DFT (r2SCAN) run on Hf1 Ni4 Sn1 (F-43m, No. 216) finished: conventional cell volume = 319.5 Å³, number of formula units Z = 4, volume per atom = 13.31 Å³
HSEsol run on Pd1 Te1 (P63mc, No. 186) (remark: doubtful: it relaxed to a cell whose proportions differ from the given one's by over 8%) finished: conventional cell volume = 95.81 Å³, number of formula units Z = 2
DFT-PBEsol run on F4 In1 Ti1 (P-43m, No. 215) finished: cell volume (Z = 1) = 131.9 Å³, volume per atom = 21.98 Å³
DFT (r2SCAN) run on ZrZn2Al (P4/mmm) finished: cell volume (Z = 1) = 66.08 Å³